Calculated properties

1. V₂In (#139), (110) surface plane, film 4.5 angstroms in thickness: r²SCAN geometric slab thickness excluding atomic radii 3.378 angstrom